Computed values

- P-3m1 Sm2O2S(01-11) on Pnma YScO3(001): r²SCAN+rVV10 separation work 1.15 J/m², shortest film–substrate distance 2.30 angstrom, interface dipole potential step ΔV -0.379 eV
- C$_2$Ga$_2$Nb$_3$Ti in P3m1, No. 156: r²SCAN 11 component of the elastic stiffness tensor in Voigt notation 319 GPa, 12 component of the elastic stiffness tensor in Voigt notation 104 GPa, 13 component of the elastic stiffness tensor in Voigt notation 120 GPa, 33 component of the elastic stiffness tensor in Voigt notation 295 GPa, 44 component of the elastic stiffness tensor in Voigt notation 131 GPa, 14 component of the elastic stiffness tensor in Voigt notation 4.0 GPa